DFT-r2SCAN gives La2PdSi [P21/m] a plasma energy of 2.04 eV, a root mean square (RMS) electron velocity on the Fermi surface of 2.77 ×10⁵ m/s, an electrical resistivity times electron MFP of 35.7 ×10⁻¹⁶ Ω m², a minimum unscreened plasma frequency of 1.85 eV, a ħω_p (max) of 2.25 eV and a ρ$_{0λ}$ along the best axis of 29.7 ×10⁻¹⁶ Ω m². DFT-r2SCAN gives cubic YAgZn$_{4}$ [F$\bar{4}$3m] a plasma energy of 5.40 eV, a root mean square (RMS) electron velocity on the Fermi surface of 6.33 ×10⁵ m/s and an electrical resistivity times electron MFP of 11.3 ×10⁻¹⁶ Ω m². DFT-r2SCAN gives tetragonal LaRuIrB$_{2}$ [I$\bar{4}$m2] a plasma energy of 2.90 eV, a root mean square (RMS) electron velocity on the Fermi surface of 5.00 ×10⁵ m/s, an electrical resistivity times electron MFP of 31.0 ×10⁻¹⁶ Ω m², a minimum unscreened plasma frequency of 2.70 eV, a ħω_p (max) of 3.00 eV and a ρ$_{0λ}$ along the best axis of 29.4 ×10⁻¹⁶ Ω m². DFT-r2SCAN predicts that HfPt2Al3 [Pmc21] has a plasma energy of 3.44 eV, a root mean square (RMS) electron velocity on the Fermi surface of 4.50 ×10⁵ m/s, an electrical resistivity times electron MFP of 19.7 ×10⁻¹⁶ Ω m², a minimum unscreened plasma frequency of 3.02 eV, a ħω_p (max) of 4.07 eV and a ρ$_{0λ}$ along the best axis of 14.2 ×10⁻¹⁶ Ω m². DFT-r2SCAN predicts that orthorhombic Ca$_{6}$Zn$_{2}$Sn [Immm] has a plasma energy of 2.00 eV, a root mean square (RMS) electron velocity on the Fermi surface of 3.06 ×10⁵ m/s, an electrical resistivity times electron MFP of 43.0 ×10⁻¹⁶ Ω m², a minimum unscreened plasma frequency of 1.67 eV, a ħω_p (max) of 2.17 eV and a ρ$_{0λ}$ along the best axis of 36.9 ×10⁻¹⁶ Ω m². DFT-r2SCAN gives La6NiIn2 [P-62m] a plasma energy of 1.97 eV, a root mean square (RMS) electron velocity on the Fermi surface of 2.50 ×10⁵ m/s, an electrical resistivity times electron MFP of 34.7 ×10⁻¹⁶ Ω m², a minimum unscreened plasma frequency of 1.25 eV, a ħω_p (max) of 2.92 eV and a ρ$_{0λ}$ along the best axis of 17.5 ×10⁻¹⁶ Ω m². DFT-r2SCAN predicts that tetragonal Ti$_{3}$Ir$_{2}$Pd [P4/mmm] has a plasma energy of 4.13 eV, a root mean square (RMS) electron velocity on the Fermi surface of 3.59 ×10⁵ m/s, an electrical resistivity times electron MFP of 11.3 ×10⁻¹⁶ Ω m², a minimum unscreened plasma frequency of 3.03 eV, a ħω_p (max) of 4.58 eV and a ρ$_{0λ}$ along the best axis of 9.02 ×10⁻¹⁶ Ω m². DFT-r2SCAN predicts that orthorhombic ScMn$_{2}$CP [Cmcm] has a plasma energy of 1.25 eV, a root mean square (RMS) electron velocity on the Fermi surface of 1.70 ×10⁵ m/s, an electrical resistivity times electron MFP of 58.4 ×10⁻¹⁶ Ω m², a minimum unscreened plasma frequency of 0.67 eV, a ħω_p (max) of 1.55 eV and a ρ$_{0λ}$ along the best axis of 36.3 ×10⁻¹⁶ Ω m². DFT-r2SCAN predicts that tetragonal Mg$_{2}$ZrZn [P4mm] has a plasma energy of 4.44 eV, a root mean square (RMS) electron velocity on the Fermi surface of 5.60 ×10⁵ m/s, an electrical resistivity times electron MFP of 14.9 ×10⁻¹⁶ Ω m², a minimum unscreened plasma frequency of 2.68 eV, a ħω_p (max) of 5.10 eV and a ρ$_{0λ}$ along the best axis of 11.4 ×10⁻¹⁶ Ω m². DFT-r2SCAN gives Sc3Ir2Ga9 [Immm] a plasma energy of 2.96 eV, a root mean square (RMS) electron velocity on the Fermi surface of 4.68 ×10⁵ m/s, an electrical resistivity times electron MFP of 29.4 ×10⁻¹⁶ Ω m², a minimum unscreened plasma frequency of 2.77 eV, a ħω_p (max) of 3.26 eV and a ρ$_{0λ}$ along the best axis of 28.3 ×10⁻¹⁶ Ω m². DFT-r2SCAN predicts that orthorhombic Sc$_{6}$In$_{5}$Ga [Cmmm] has a plasma energy of 3.75 eV, a root mean square (RMS) electron velocity on the Fermi surface of 4.57 ×10⁵ m/s, an electrical resistivity times electron MFP of 17.9 ×10⁻¹⁶ Ω m², a minimum unscreened plasma frequency of 3.67 eV, a ħω_p (max) of 3.87 eV and a ρ$_{0λ}$ along the best axis of 16.7 ×10⁻¹⁶ Ω m². DFT-r2SCAN gives tetragonal NdCuGa$_{3}$ [I4mm] a plasma energy of 4.96 eV, a root mean square (RMS) electron velocity on the Fermi surface of 8.01 ×10⁵ m/s, an electrical resistivity times electron MFP of 17.7 ×10⁻¹⁶ Ω m², a minimum unscreened plasma frequency of 4.20 eV, a ħω_p (max) of 5.30 eV and a ρ$_{0λ}$ along the best axis of 16.3 ×10⁻¹⁶ Ω m². DFT-r2SCAN gives trigonal TiPt$_{3}$Zn$_{2}$ [P$\bar{3}$m1] a plasma energy of 4.01 eV, a root mean square (RMS) electron velocity on the Fermi surface of 4.11 ×10⁵ m/s, an electrical resistivity times electron MFP of 13.5 ×10⁻¹⁶ Ω m², a minimum unscreened plasma frequency of 3.66 eV, a ħω_p (max) of 4.17 eV and a ρ$_{0λ}$ along the best axis of 12.5 ×10⁻¹⁶ Ω m². DFT-r2SCAN predicts that Ni2PtGa [P4/mmm] has a plasma energy of 4.09 eV, a root mean square (RMS) electron velocity on the Fermi surface of 4.21 ×10⁵ m/s, an electrical resistivity times electron MFP of 13.6 ×10⁻¹⁶ Ω m², a minimum unscreened plasma frequency of 3.62 eV, a ħω_p (max) of 4.31 eV and a ρ$_{0λ}$ along the best axis of 12.6 ×10⁻¹⁶ Ω m². DFT-r2SCAN predicts that orthorhombic Y$_{3}$In$_{5}$ [Cmmm] has a plasma energy of 3.81 eV, a root mean square (RMS) electron velocity on the Fermi surface of 5.70 ×10⁵ m/s, an electrical resistivity times electron MFP of 21.4 ×10⁻¹⁶ Ω m², a minimum unscreened plasma frequency of 3.72 eV, a ħω_p (max) of 3.94 eV and a ρ$_{0λ}$ along the best axis of 18.7 ×10⁻¹⁶ Ω m². DFT-r2SCAN gives tetragonal Rh$_{3}$ZnIn$_{2}$ [P4/mmm] a plasma energy of 4.50 eV, a root mean square (RMS) electron velocity on the Fermi surface of 6.84 ×10⁵ m/s, an electrical resistivity times electron MFP of 20.0 ×10⁻¹⁶ Ω m², a minimum unscreened plasma frequency of 3.95 eV, a ħω_p (max) of 4.75 eV and a ρ$_{0λ}$ along the best axis of 18.4 ×10⁻¹⁶ Ω m². DFT-r2SCAN predicts that tetragonal Hf$_{2}$NbIn [P4/mmm] has a plasma energy of 4.50 eV, a root mean square (RMS) electron velocity on the Fermi surface of 4.43 ×10⁵ m/s, an electrical resistivity times electron MFP of 11.4 ×10⁻¹⁶ Ω m², a minimum unscreened plasma frequency of 3.08 eV, a ħω_p (max) of 5.07 eV and a ρ$_{0λ}$ along the best axis of 9.12 ×10⁻¹⁶ Ω m². r2SCAN+rVV10 gives monoclinic BaSb$_{2}$ [P2$_{1}$/m] a plasma energy of 0.81 eV, a root mean square (RMS) electron velocity on the Fermi surface of 3.26 ×10⁵ m/s, an electrical resistivity times electron MFP of 267 ×10⁻¹⁶ Ω m², a minimum unscreened plasma frequency of 0.58 eV, a ħω_p (max) of 0.97 eV and a ρ$_{0λ}$ along the best axis of 209 ×10⁻¹⁶ Ω m². DFT-r2SCAN gives HfTiPd6 [P4/mmm] a plasma energy of 2.13 eV, a root mean square (RMS) electron velocity on the Fermi surface of 3.95 ×10⁵ m/s, an electrical resistivity times electron MFP of 49.8 ×10⁻¹⁶ Ω m², a minimum unscreened plasma frequency of 1.82 eV, a ħω_p (max) of 2.27 eV and a ρ$_{0λ}$ along the best axis of 40.7 ×10⁻¹⁶ Ω m². DFT-r2SCAN gives tetragonal Ca$_{2}$NiCu$_{4}$Ga$_{3}$ [P$\bar{4}$m2] a plasma energy of 5.55 eV, a root mean square (RMS) electron velocity on the Fermi surface of 6.52 ×10⁵ m/s, an electrical resistivity times electron MFP of 10.8 ×10⁻¹⁶ Ω m², a minimum unscreened plasma frequency of 4.13 eV, a ħω_p (max) of 6.14 eV and a ρ$_{0λ}$ along the best axis of 8.92 ×10⁻¹⁶ Ω m². DFT-r2SCAN predicts that monoclinic Rh$_{5}$Ir [C2/m] has a plasma energy of 8.46 eV, a root mean square (RMS) electron velocity on the Fermi surface of 5.65 ×10⁵ m/s, an electrical resistivity times electron MFP of 4.12 ×10⁻¹⁶ Ω m², a minimum unscreened plasma frequency of 8.27 eV, a ħω_p (max) of 8.64 eV and a ρ$_{0λ}$ along the best axis of 3.99 ×10⁻¹⁶ Ω m². DFT-r2SCAN predicts that monoclinic Sc$_{3}$MgN [C2/m] has a plasma energy of 2.56 eV, an electrical resistivity times electron MFP of 20.2 ×10⁻¹⁶ Ω m², a minimum unscreened plasma frequency of 1.25 eV, a ħω_p (max) of 3.45 eV and a ρ$_{0λ}$ along the best axis of 12.2 ×10⁻¹⁶ Ω m². DFT-r2SCAN gives V5Ru6Zn [Immm] a plasma energy of 3.53 eV, a root mean square (RMS) electron velocity on the Fermi surface of 2.98 ×10⁵ m/s, an electrical resistivity times electron MFP of 13.0 ×10⁻¹⁶ Ω m², a minimum unscreened plasma frequency of 3.30 eV, a ħω_p (max) of 3.84 eV and a ρ$_{0λ}$ along the best axis of 11.2 ×10⁻¹⁶ Ω m². DFT-r2SCAN gives rhombohedral Sc$_{4}$MgRhGa$_{2}$ [R$\bar{3}$m] a plasma energy of 3.30 eV, a root mean square (RMS) electron velocity on the Fermi surface of 4.02 ×10⁵ m/s, an electrical resistivity times electron MFP of 19.5 ×10⁻¹⁶ Ω m², a minimum unscreened plasma frequency of 3.20 eV, a ħω_p (max) of 3.50 eV and a ρ$_{0λ}$ along the best axis of 17.2 ×10⁻¹⁶ Ω m².